Computed values

Crystal & Space group & System & Theory & Remark & Total magnetic moment per atom [μB/atom] \\
\hline
LiSrBr3 & R3c & - & r2SCAN meta-GGA & - & 0.00 \\
CoMnO4 & Cmmm & - & r2SCAN meta-GGA & the magnetic order is undecided & 0.00 \\
Y4Rh4Si7 & Pmma & - & r2SCAN meta-GGA & - & 0.00 \\
Ba2BiNpO6 & C2/m & - & r2SCAN meta-GGA & - & 0.00 \\
AcCu3Te3 & R-3 & - & r2SCAN meta-GGA & - & 0.00 \\
MnCoP & Pnma & (010) surface plane, thickness t = 3.4 Å & r2SCAN meta-GGA & - & 1.63 \\
PrPtSb & P63mc & - & r2SCAN+rVV10 & 4f moments left out & 0.00 \\
bismuth oxyselenide (Bi2O2Se) & I4/mmm & - & r2SCAN meta-GGA & - & 0.00 \\
CrNbC2 & R-3m & - & GGA-PBE & - & 0.43 \\
SrNi2B2C & I4/mmm & - & r2SCAN meta-GGA & - & 0.00 \\
Cs4PbF6 & R-3c & - & GGA-PBEsol & - & 0.00 \\
CsInP2 & P-421m & - & r2SCAN+rVV10 & - & 0.00 \\
CsU2Se6 & Immm & - & r2SCAN meta-GGA & the magnetic order is undecided & 0.46 \\
AlSeBr & Pnnm & - & HSE06+D3 & - & 0.00 \\
Cs2Pd3S4 & Fmmm & - & r2SCAN meta-GGA & - & 0.00 \\
calcium subnitride (Ca2N) & R-3m & - & GGA-PBEsol & - & 0.00 \\